Computed values

r²SCAN predicts that monoclinic Cu10InSn (space group #12) (under biaxial strain of -2.4% in the (010) plane, other dimensions fixed) has an energy relative to the unstrained cell of 15.59 meV/atom and a mean in-plane stress, positive in tension of -8.297 GPa.
r²SCAN with HSE06 band edges gives Au3Cu on AlGaAs2(001) (remark: this method failed its lab check) an electron barrier of 1.08 eV and a hole barrier of 0.65 eV.